1. Ce₂Te₇O₁₇Br₂ in P2/c: r2SCAN 5p orbital population per Te atom (occupied states) 1.9, occupied Te 5p band centre relative to the VBM -4.50 eV, 4p orbital population per Br atom (occupied states) 5.6, occupied Br 4p band centre relative to the VBM -0.86 eV, 2p orbital population per O atom (occupied states) 4.9, occupied O 2p band centre relative to the VBM -2.89 eV
2. Ir₂Al₂Sr₄SbAsO₆ in P4mm: r2SCAN mean atomic volume 15.6 Å³/atom
3. Fe2MoAl in Fm-3m, (110) surface: r2SCAN surface energy 2.27 J m-2
4. PtMg₂BaGe in I4mm: r2SCAN N(EF) with SOC 0.40 per eV per atom
5. monoclinic Ga₂O₃, (Cl_O–N_O) defect complex: HSE06 defect magnetic moment μ in the q = +2 state 0 Bohr magnetons, defect magnetic moment μ in the q = +1 state 1 Bohr magnetons, defect magnetic moment μ in the q = 0 state 0 Bohr magnetons
6. PuHCl in R-3m: HSE06 theoretical band gap Eg 1.05 eV
7. TaGaSr₂O₆ in I4/m, point defect V_Ga, defect formation energy minimized over growth conditions: r2SCAN with HSE06 band edges defect formation energy ΔHD,q (q = +1, EF = EV) 4.19 eV, defect formation energy ΔHD,q (q = 0, EF = EV) 5.71 eV, defect formation energy ΔHD,q (q = -1, EF = EV) 7.51 eV, defect formation energy ΔHD,q (q = -3, EF = EV) 9.11 eV
8. α-TaBiO₄, point defect Bi_Ta: r2SCAN with HSE06 band edges (remark: further charges may be stable) 300 K emission peak width (FWHM) for capture of a CBM electron by the -1 charge state 0.61 eV
9. P4/mmm FeNi(101) on R-3m GeSb2Te4(0001): r2SCAN+rVV10 closest atomic contact across the interface 2.58 angstrom
10. CsTlNiF6 in Imma: r2SCAN+U antiferromagnetic transition temperature 30 K, magnetic transition temperature (MFA) 84 K, Curie–Weiss temperature -84 K, magnon bandwidth W 22 meV, highest magnon speed 12 km/s, slowest spin-wave velocity vsw 3.6 km/s
11. tetragonal KN₃: r2SCAN distance to the convex hull 0.0 meV per atom, cohesion energy 4.00 eV atom⁻¹, D_calc 2.06 g/cm³; vs expt.: density = 2.04 g/cm³ (body-centred tetragonal)
12. SnCu₄Sc in F-43m: r2SCAN 5p orbital population per Sn atom (occupied states) 3.4, EF-referenced center of mass of the occupied Sn 5p partial DOS -4.12 eV
13. Ru₃YB₂ in P6/mmm: r2SCAN superconducting critical temperature Tc at μ* = 0.10 4.7 K, superconducting critical temperature Tc at μ* = 0.16 2.3 K
14. Nb₃ZrMg₂N₆ in C2/m: r2SCAN ε2^inter(0.5 eV) 8.7, ε2^inter(0.75 eV) 27, ε2^inter(1 eV) 26, ε2^inter(1.25 eV) 21, ε2^inter(1.5 eV) 19, ε2^inter(2 eV) 9.0
15. ScLiCs₂At₆ in Fm-3m: r2SCAN+rVV10 average QTAIM charge of Cs 0.83 e, average QTAIM charge of Li 0.90 e, average QTAIM charge of Sc 1.74 e, average QTAIM charge of At -0.72 e
16. CaS₂C₂N₂ in C2/c, point defect Nᵢ, Δμ from equilibrium with the host's decomposition products: r2SCAN with HSE06 band edges midgap formation energy 3.50 eV